Calculated properties

We ran DFT (r2SCAN) on monoclinic Ca3Co4Ga2 in C2/m and found that its cell parameter a is 10.46 Å, its lattice parameter b is 4.180 Å, its lattice parameter c is 8.141 Å, its density is 4.841 g/cm3, its average nearest-neighbor distance is 2.579 Å and its conventional-cell β is 107.2 °. When orthorhombic Li2InNiF8 in Cmmm (at 9 GPa) is calculated with hybrid DFT (HSE06), the cell parameter a is 6.291 Å, the lattice parameter b is 6.263 Å, the lattice parameter c is 6.168 Å, the density is 4.638 g/cm3, the average nearest-neighbor distance is 1.864 Å and the shortest bond length from Ni to its first coordination sphere is 1.760 Å.